Calculations on BaCaFe4O8 (P-31m) (at 300 K) with r²SCAN+U yield a median free path (heat carriers) of 12 nm, a median speed (heat carriers) of 2.6 km/s and a median lifetime (heat carriers) of 4.8 ps.
Calculations on hole-type charge carriers in cotunnite-type BaH2 with r²SCAN+SOC yield a highest power factor over relaxation time (300 K) of 9.5 ×10¹⁰ W/(m K² s), a highest power factor over relaxation time (600 K) of 21 ×10¹⁰ W/(m K² s) and a highest power factor over relaxation time (900 K) of 30 ×10¹⁰ W/(m K² s).
With a dielectric-dependent hybrid+SOC, we obtain for Ca0.5Pb0.5Zr0.5Sn0.5O3/SrZr0.75Hf0.25O3 on Ca0.5Pb0.5Zr0.5Sn0.5O3(001) a hole barrier from the first layer into the second of 1.333 eV, a calculated first layer's gap of 4.423 eV and a calculated second layer's gap of 6.002 eV.
Calculations on gallium niobium oxide (GaNbO4) (#13) (at 600 K) with r2SCAN yield a cubic forces at classical thermal displacements percent of harmonic of 19, a four phonon percent of heat carrying phonons scattering of 9 and a tunnelling percent of conductivity of 23.